First-principles data

crystal	symmetry	system	functional	result
MgBeSn2P4	I-4	Pr on Mg's site	r2SCAN with HSE06 band edges	zero-phonon line energy E_ZPL for capture of a hole by the defect with charge -1 1.45 eV; reorganisation energy λ for hole capture by a centre of charge -1 0.69 eV; avg. phonon energy (h⁺ capture at q = -1) 14 meV; lower limit on the Huang–Rhys factor for hole capture by a center of charge -1 49.1; classical energy barrier for hole capture by multiphonon emission at charge -1 0.21 eV; PL band maximum ħω_max for radiative capture of a VBM hole in charge state -1 0.76 eV
SrIrAl6	P4/mmm	-	r²SCAN	B0 84 GPa